LaNi$_{2}$Sn$_{2}$ in P4/nmm
functional: r2SCAN meta-GGA
electrons per atom (filled shells, La 5d): 2.2
band centre from the Fermi level (filled shells, La 5d): -2.39 eV
electrons per atom (filled shells, La 4f): 0.2
band centre from the Fermi level (filled shells, La 4f): -1.60 eV
electrons per atom (filled shells, Ni 3d): 8.9
band centre from the Fermi level (filled shells, Ni 3d): -1.72 eV

La2YSc in C2/m
functional: r2SCAN meta-GGA
electrons per atom (filled shells, La 5d): 2.6
band centre from the Fermi level (filled shells, La 5d): -1.08 eV
electrons per atom (filled shells, La 4f): 0.1
band centre from the Fermi level (filled shells, La 4f): -0.59 eV
electrons per atom (filled shells, Y 4d): 2.0
band centre from the Fermi level (filled shells, Y 4d): -0.91 eV

ordered In$_{0.5}$Al$_{0.5}$F$_{2}$ in P4/mmm
functional: r2SCAN meta-GGA
electrons per atom (filled shells, F 2p): 5.7
band centre from the valence band top (filled shells, F 2p): -4.18 eV

K3NaZn2Sn2 in Pm
functional: r2SCAN meta-GGA
electrons per atom (filled shells, Sn 5p): 4.0
band centre from the valence band top (filled shells, Sn 5p): -1.29 eV

CaPt4Sn2 in P42/mnm
functional: r2SCAN meta-GGA
electrons per atom (filled shells, Pt 5d): 9.1
band centre from the Fermi level (filled shells, Pt 5d): -3.43 eV
electrons per atom (filled shells, Sn 5s): 1.5
band centre from the Fermi level (filled shells, Sn 5s): -8.48 eV
electrons per atom (filled shells, Sn 5p): 2.9
band centre from the Fermi level (filled shells, Sn 5p): -4.16 eV

ordered ZrAs$_{0.75}$P$_{0.25}$ in R$\bar{3}$m
functional: r2SCAN meta-GGA
electrons per atom (filled shells, Zr 4d): 3.1
band centre from the Fermi level (filled shells, Zr 4d): -3.34 eV
electrons per atom (filled shells, As 4s): 1.5
band centre from the Fermi level (filled shells, As 4s): -11.89 eV
electrons per atom (filled shells, As 4p): 3.8
band centre from the Fermi level (filled shells, As 4p): -3.93 eV

La$_{2}$Ni$_{3}$PdGa$_{4}$ in P$\bar{4}$m2
functional: r2SCAN meta-GGA
electrons per atom (filled shells, Pd 4d): 9.2
band centre from the Fermi level (filled shells, Pd 4d): -3.61 eV
electrons per atom (filled shells, Ga 4s): 1.2
band centre from the Fermi level (filled shells, Ga 4s): -6.52 eV
electrons per atom (filled shells, Ga 4p): 2.2
band centre from the Fermi level (filled shells, Ga 4p): -2.70 eV

Sr$_{3}$AlP$_{3}$ in Cmce
functional: r2SCAN+rVV10
electrons per atom (filled shells, Al 3p): 2.0
electrons per atom (filled shells, P 3p): 4.6
band centre from the valence band top (filled shells, P 3p): -1.37 eV